tetragonal KZnBi (P4/nmm, #129); PET-OMAD-S+D3(BJ) (machine-learned potential); shear modulus (Hill average) 13.10 GPa; Young's modulus (Hill average) 34.10 GPa; elastic constant C11 53.80 GPa; elastic constant C12 18.28 GPa; elastic constant C13 18.64 GPa; elastic constant C33 40.72 GPa
Ti2Cr2N3 (I4/mmm); PET-OMat-S (machine-learned potential); shear modulus (Hill average) 123.9 GPa; Young's modulus (Hill average) 291.1 GPa; elastic constant C11 457.7 GPa; elastic constant C12 70.80 GPa; elastic constant C13 37.03 GPa; elastic constant C33 224.2 GPa
tetragonal NbMo7 (P4/mmm, #123); MACE-MPA-0 (machine-learned potential); shear modulus (Hill average) 108.0 GPa; Young's modulus (Hill average) 289.7 GPa; elastic constant C11 435.1 GPa; elastic constant C12 279.9 GPa; elastic constant C13 193.9 GPa; elastic constant C33 531.4 GPa
tetragonal Ti2WB2 (P4/mbm, #127); PET-MAD-S 1.6 (machine-learned potential); shear modulus (Hill average) 152.4 GPa; Young's modulus (Hill average) 367.1 GPa; elastic constant C11 425.8 GPa; elastic constant C12 100.3 GPa; elastic constant C13 110.4 GPa; elastic constant C33 368.5 GPa
rhombohedral ZnGeSe3 (R-3, #148); MACE-MPA-0 (machine-learned potential); shear modulus (Hill average) 9.09 GPa; Young's modulus (Hill average) 24.54 GPa; elastic constant C11 90.41 GPa; elastic constant C12 49.02 GPa; elastic constant C13 8.49 GPa; elastic constant C33 19.45 GPa
Cd4MgS5 (I-4m2); PET-MAD-S 1.6+D3(BJ) (machine-learned potential); shear modulus (Hill average) 15.11 GPa; Young's modulus (Hill average) 41.90 GPa; elastic constant C11 87.53 GPa; elastic constant C12 40.59 GPa; elastic constant C13 56.60 GPa; elastic constant C33 71.75 GPa
rhombohedral RbFeF6 (R-3m, #166); DFT (PBEsol); shear modulus (Hill average) 6.36 GPa; Young's modulus (Hill average) 16.69 GPa; elastic constant C11 25.58 GPa; elastic constant C12 11.01 GPa; elastic constant C13 6.88 GPa; elastic constant C33 33.23 GPa
famatinite-type In0.75Ga0.25As; DFT (PBEsol); shear modulus (Hill average) 29.47 GPa; Young's modulus (Hill average) 75.74 GPa; elastic constant C11 84.75 GPa; elastic constant C12 45.51 GPa; elastic constant C13 45.72 GPa; elastic constant C33 84.69 GPa